Computed values

[PET-MAD-S 1.6 (machine-learned potential)] Zn6Se5S (No. 157): cell volume V (12 atoms) = 266.7 Å³
[DFT (PBEsol)] Chevrel-phase Mo6LiSe8: cell volume V (hexagonal axes) = 885.4 Å³, number of atoms in the cell = 45, volume per atom = 19.67 Å³